Computed values

rhombohedral NiSc<sub>6</sub>S<sub>6</sub> (space group R-3)
functional: r2SCAN
K<sub>0</sub>: 75 GPa